DFT results

r²SCAN+rVV10 run on GeWO5 (I4/mmm, tetragonal) finished: unit-cell volume (Z = 4) = 399.8 Å³
r²SCAN+rVV10 run on C7H5LaO7S (P-1) finished: volume of the unit cell = 458.2 Å³, number of formula units Z = 2, volume per atom = 10.91 Å³
PBE+D3(BJ) run on PbSb2O6-type strontium metaantimonate (P-31m, trigonal) finished: unit cell volume (9 atoms) = 135.0 Å³
PET-OMAD-S (machine-learned potential) run on SrCd2Sb2 (P-3m1) finished: unit cell volume = 147.8 Å³, number of formula units Z = 1
r2SCAN meta-GGA run on Mg2Y3Sn (P-3m1) finished: volume of the conventional unit cell (6 atoms) = 160.3 Å³, volume per atom = 26.72 Å³
DFT (PBE) run on CsSbF6 (caesium hexafluoroantimonate) (R-3, rhombohedral) finished: unit cell volume (hexagonal axes, Z = 3) = 454.9 Å³
HSE06 hybrid DFT run on silver gold cadmium oxide AgAuCdO4 (P-1, triclinic) finished: volume of the unit cell = 176.6 Å³, number of atoms in the cell = 14
PET-OMat-S (machine-learned potential) run on ScRe2SiC (Cmcm, orthorhombic) finished: unit cell volume (Z = 4) = 301.6 Å³
HSE06+D3 run on Ga2Te5 (digallium pentatelluride) (Cmc2_1, orthorhombic) finished: unit cell volume (28 atoms) = 915.3 Å³
DFT (PBE) run on ScFe4Al4Sn4 intermetallic (Fmm2, orthorhombic) finished: conventional cell volume (Z = 4) = 878.3 Å³
r2SCAN meta-GGA run on CsGaS2-mC64 finished: cell volume (Z = 16) = 1830 Å³
MACE-MPA-0 (machine-learned potential) run on ruthenium boride Ru2B3 (P6_3/mmc, hexagonal) finished: unit-cell volume (Z = 2) = 93.09 Å³, volume per atom = 9.309 Å³